We ran r²SCAN on Zr2IrSi [P2_1/m, #11] and found that its states at Fermi level with spin-orbit coupling is 0.79 per eV per atom and its cohesive energy with spin-orbit coupling is 6.50 eV/atom.
When MnFe2Ge2 [Pmma, #51] is calculated with r²SCAN, the shear modulus is 70.5 GPa, the Young's modulus is 175 GPa, the Poisson ratio is 0.24, the density is 7.36 g/cm³, the hydrostatic bulk modulus is 111 GPa and the universal anisotropy index is 0.11.